First-principles data

m-zirconium dioxide, complex of an interstitial hydrogen atom and carbon replacing oxygen; r2SCAN (remark: C_O–H_i(+5) may not be converged); metastable (5+/6+) thermodynamic transition level above the valence band edge: 0.79 eV; metastable (4+/5+) thermodynamic transition level above the valence band edge: 1.75 eV
EuAl$_{2}$Se$_{4}$ (space group Cccm); r2SCAN+rVV10; band gap pressure coefficient: -94.1 meV/GPa; theoretical hydrostatic deformation potential of the gap (dE_g/dlnV): 3.45 eV; theoretical volume deformation potential of the minimum direct band gap: 3.45 eV; relative change in magnetic moment per unit volumetric strain, (dM/M)/(dV/V): 0.01; K: 36.7 GPa
NaLuO$_{2}$ (space group P6$_{3}$/mmc), 4 GPa; SCAN; theoretical E$_{g}$^dir: 4.336 eV
YScPdCu (space group Amm2); r2SCAN; average Y Bader charge: 1.58 e; average Sc Bader charge: 1.52 e; average Pd Bader charge: -1.76 e; average Cu Bader charge: -1.34 e